| Compound | Space group | System | Theory | Remark | Energy of formation [eV] |
|---|---|---|---|---|---|
| CrIr2Rh | Amm2 | neutral Cr-site vacancy (site 1 of 2), 32-atom cell, chemical potentials of the pure elements | r2SCAN+rVV10 | doubtful: it includes the strain energy of another functional's geometry | 2.70 |